| Crystal | Symmetry | Functional | Result |
|---|---|---|---|
| Cs2Tb6N2Te7 | C2/m | r²SCAN+rVV10 | mean Bader charge (Cs) 0.78 e; mean Bader charge (Tb) 1.81 e; mean Bader charge (N) -1.76 e; mean Bader charge (Te) -1.27 e |
| BaGeSe2 | C2/c | r²SCAN+rVV10 | mean Bader charge (Ba) 1.45 e; mean Bader charge (Ge) 0.67 e; mean Bader charge (Se) -1.06 e |
| elpasolite Rb$_{2}$NaGdF$_{6}$ | - | r²SCAN | mean Bader charge (Rb) 0.91 e; mean Bader charge (Na) 0.90 e; mean Bader charge (Gd) 2.28 e; mean Bader charge (F) -0.83 e |
| orthorhombic Y$_{3}$Ni$_{2}$Ge$_{3}$ | Cmcm | r²SCAN | mean Bader charge (Y) 1.64 e; mean Bader charge (Ni) -0.74 e; mean Bader charge (Ge) -1.15 e |
| rhombohedral Pt$_{2}$In$_{14}$Ga$_{3}$O$_{8}$F$_{15}$ | R$\bar{3}$ | r²SCAN | mean Bader charge (Pt) -1.37 e; mean Bader charge (In) 1.37 e; mean Bader charge (Ga) 2.01 e; mean Bader charge (O) -1.32 e; mean Bader charge (F) -0.80 e |
| trigonal V$_{5}$S$_{6}$ | P$\bar{3}$1c | r²SCAN | mean Bader charge (V) 1.41 e; mean Bader charge (S) -1.17 e |
| Nb12VSn3 | Pmmm | r²SCAN | mean Bader charge (Nb) 0.24 e; mean Bader charge (V) 0.20 e; mean Bader charge (Sn) -1.02 e |
| monoclinic CaFeF$_{5}$ | C2/c | r²SCAN+U | mean Bader charge (Ca) 1.72 e; mean Bader charge (Fe) 2.16 e; mean Bader charge (F) -0.78 e |
| rhombohedral BaPdGaAl | R3m | r²SCAN | mean Bader charge (Ba) 1.16 e; mean Bader charge (Pd) -1.83 e; mean Bader charge (Ga) -0.39 e; mean Bader charge (Al) 1.05 e |
| monoclinic YSc$_{2}$HfN$_{4}$ | P2/m | r²SCAN | mean Bader charge (Y) 1.88 e; mean Bader charge (Sc) 1.83 e; mean Bader charge (Hf) 2.22 e; mean Bader charge (N) -1.94 e |
| monoclinic In$_{3}$GaBi | P2$_{1}$/m | r²SCAN+rVV10 | mean Bader charge (In) 0.16 e; mean Bader charge (Ga) -0.18 e; mean Bader charge (Bi) -0.30 e |
| hexagonal Hf$_{3}$Mn$_{2}$In$_{3}$ | P$\bar{6}$2m | r²SCAN | mean Bader charge (Hf) 1.12 e; mean Bader charge (Mn) -0.82 e; mean Bader charge (In) -0.58 e |
| Ru2MoGa | Fm-3m | r²SCAN | mean Bader charge (Ru) -0.61 e; mean Bader charge (Mo) 0.80 e; mean Bader charge (Ga) 0.42 e |
| FeCu2 | I4/mmm | r²SCAN | mean Bader charge (Fe) 0.27 e; mean Bader charge (Cu) -0.14 e |
| triclinic C$_{18}$H$_{14}$N$_{2}$O$_{2}$ | P$\bar{1}$ | r²SCAN+rVV10 | mean Bader charge (C) 0.19 e; mean Bader charge (O) -1.16 e; mean Bader charge (N) -1.29 e |
| trigonal YMgInGe$_{2}$ | P3m1 | r²SCAN | mean Bader charge (Y) 1.72 e; mean Bader charge (Mg) 1.57 e; mean Bader charge (In) 0.20 e; mean Bader charge (Ge) -1.74 e |
| tetragonal ScFePt$_{6}$ | P4/mmm | r²SCAN | mean Bader charge (Sc) 1.72 e; mean Bader charge (Fe) 1.06 e; mean Bader charge (Pt) -0.46 e |
| Ca4MnTa3N8 | R-3m | r²SCAN | mean Bader charge (Ca) 1.40 e; mean Bader charge (Mn) 1.39 e; mean Bader charge (Ta) 2.46 e; mean Bader charge (N) -1.80 e |
| orthorhombic NiPTe | Pmn2$_{1}$ | r²SCAN | mean Bader charge (Ni) 0.17 e; mean Bader charge (P) -0.26 e; mean Bader charge (Te) 0.09 e |
| Au2Zn4Sn | P42/mnm | r²SCAN | mean Bader charge (Au) -0.89 e; mean Bader charge (Zn) 0.33 e; mean Bader charge (Sn) 0.45 e |
| monoclinic Cs$_{3}$Tl$_{2}$InCl$_{6}$ | C2/m | r²SCAN+rVV10 | mean Bader charge (Cs) 0.85 e; mean Bader charge (Tl) 0.73 e; mean Bader charge (In) 0.78 e; mean Bader charge (Cl) -0.80 e |
| hexagonal Y$_{12}$Mn$_{5}$C$_{15}$ | P$\bar{6}$2m | r²SCAN | mean Bader charge (Y) 1.77 e; mean Bader charge (Mn) 0.40 e; mean Bader charge (C) -1.55 e |
| Ni3As2Se2 | C2/m | r²SCAN | mean Bader charge (Ni) 0.28 e; mean Bader charge (As) -0.08 e; mean Bader charge (Se) -0.33 e |
| BaMg2Zn2Ge2 | R-3m | r²SCAN | mean Bader charge (Ba) 1.22 e; mean Bader charge (Mg) 1.55 e; mean Bader charge (Zn) -0.58 e; mean Bader charge (Ge) -1.57 e |